Simulation summary

dicalcium germanide [P6_3/mmc] by r2SCAN+rVV10 (remark: only rough, in a semimetal) => ratio of the two largest principal plasma energies (smaller/larger) 0.85
C11b PdZr2 by DFT (r2SCAN) => electrical resistivity of a square nanowire 8 nm wide at 300 K (r2SCAN) 36.0 micro-ohm cm
Ca2BaH6 [P-62m] by DFT (r2SCAN) => effective hole mass m_h* along the direction of largest mass 5.56 m_e, density of states effective mass of holes m_dh 5.52 m_e, VB1–VB2 splitting at the VBM 0.17 eV, minimum VB1–VB2 splitting over states near the VBM 0.00 eV, ratio of the larger to the smaller of the average electron and hole effective masses 2.27, average effective mass of the heavier carrier 2.06 m_e
ULuO4 [I4_1/amd] by DFT (r2SCAN) => mass per unit volume 10.71 g/cm^3, cohesion energy 7.25 eV/atom
MnNb2B6 [P6/mmm] by DFT (r2SCAN) => mass per unit volume 6.42 g/cm^3, cohesion energy 6.52 eV/atom, density of states at the Fermi level 0.32 per eV per atom
BeNaAs [P6_3/mmc] by hybrid DFT (HSE06) => computed minimum direct band gap 2.26 eV
orthorhombic AgCsCl2 by PET-OMat-S (machine-learned potential) => heat of formation -1.37 eV/atom
LaBiS3 [P21/m] by hybrid DFT (HSE06) => computed minimum direct band gap 2.26 eV
Tl2ZnAlTe5 [Imm2] by r2SCAN+rVV10 => net magnetization 0.00 μB/atom
calcite calcium carbonate, P = 10 GPa by DFT-PBEsol => lowest zone-centre optic mode frequency (negative when imaginary) -57.57 cm⁻¹
MnNdSbO [P4/nmm] by a test of r2SCAN's magnetic order (no splitting calculated) => HSE06-calculated average altermagnetic (AM) splitting of opposite-spin bands 0.000 eV
L12 YPt3 [Pm-3m] by rev-vdW-DF2 => density of states within about 0.2 eV of the Fermi energy 0.668 states/eV per atom, average Fermi velocity 4.128 10⁵ m/s